SnPtSe [No. 29], temperature: 600 K | r2SCAN meta-GGA | intragranular κ_lat along the a axis (grain size 100 nm) 3.1 W m⁻¹ K⁻¹ | b-axis κ_ph within one 100 nm crystallite 2.6 W m⁻¹ K⁻¹ | c-axis lattice thermal conductivity of a single 100 nm grain 3.4 W m⁻¹ K⁻¹
CuYBaTe2Se [No. 63], temperature: 300 K | r2SCAN+rVV10 | intragranular κ_lat along the a axis (grain size 100 nm) 1.8 W m⁻¹ K⁻¹ | b-axis κ_ph within one 100 nm crystallite 1.0 W m⁻¹ K⁻¹ | c-axis lattice thermal conductivity of a single 100 nm grain 1.6 W m⁻¹ K⁻¹